We ran DFT-r2SCAN on NbPSe [Immm, #71] and found that its real permittivity ε′ at 633 nm is 14 and its imaginary part of the relative permittivity at 633 nm is 13.